Calculated properties

## Na2TaNbSe4 (P-6m2)
DFT-r2SCAN results
formation energy: -1.15 eV per atom

## LiRh2Si2 (P4/mbm)
r2SCAN with spin–orbit coupling results
remark: The undoped crystal's own electrons and holes change the coefficient by 10 μV/K or more up to 10²¹ per cm³ at 300 K, up to 10²¹ at 600 K and up to 10²¹ at 900 K, and the second set's often at heavier doping and lower temperature too. Those values hang on the overlap, and on giving electrons and holes the same relaxation time. HSE06 gives these bands no gap
undoped Seebeck coefficient (a, 300 K): 5 μV/K
undoped Seebeck coefficient (a, 600 K): 6 μV/K
undoped Seebeck coefficient (a, 900 K): 5 μV/K
undoped Seebeck coefficient (c, 300 K): 3 μV/K
undoped Seebeck coefficient (c, 600 K): 5 μV/K
undoped Seebeck coefficient (c, 900 K): 7 μV/K

## MnPd3Cu4 (Immm)
PBEsol+DMFT results
largest lasting moment of a d shell in the paramagnet: 4.007 μB
largest instantaneous moment of a d shell: 4.088 μB

## Hg2PaF7 (Cc)
r2SCAN+rVV10 results
volume: 15.5 Å³ per atom

## FePt3 (Cmmm)
DFT-r2SCAN results
net magnetic moment: 1.11 μB per atom
lab value: FePt3 (disordered, Fm-3m): saturation moment per atom = 1 μB (disordered by plastic deformation, 24.9 at.% Fe)

## Rb2MgSiS4 (Fddd)
r2SCAN+rVV10 results
mean electron effective mass: 0.35 electron masses

## Ba3AsBr2 (Immm)
r2SCAN+rVV10 results
permittivity at 633 nm (ε1): 4.0
permittivity at 633 nm (ε2): 1.3

## Rb2LaInBr6 (P2_1/c)
r2SCAN+rVV10 results
formation energy: -1.84 eV per atom

## Ca2RhPt4Ge3 (P-4m2)
DFT-r2SCAN results
resistivity times mean free path along worst axis: 43.5 ×10⁻¹⁶ Ω m²

## Y2Hf2O5Se2 (I4/mmm), Zr substitutional on Y (Zr_Y)
r2SCAN with HSE06 band edges results
transition level above valence band (+1/0): 2.19 eV
transition level below conduction band (+1/0): 0.91 eV
transition level above valence band (0/-1): 2.90 eV
transition level below conduction band (0/-1): 0.20 eV

## Zr33.33O66.67 glass, Fe at an interstitial site (Fe_i), site average
DFT-HSE06 results
remark: this method missed its lab check; a learned potential made the glass
vertical level above valence band (charge +2 to +1): 4.64 eV
vertical level below conduction band (charge +2 to +1): 0.62 eV
vertical level above valence band (charge +1 to +2): 2.54 eV
vertical level below conduction band (charge +1 to +2): 2.67 eV
vertical level above valence band (charge 0 to +1): 3.61 eV
vertical level below conduction band (charge 0 to +1): 1.65 eV

## Sr2LaMoO6 (C2/m)
r2SCAN+U shifted to the HSE06 gap results
refractive index at long wavelengths: 2.15
electronic permittivity: 4.60
refractive index at 589 nm: 2.24
birefringence at long wavelengths: 0.089
birefringence at 589 nm: 0.107
onset of direct absorption at 1 per μm: 3.23 eV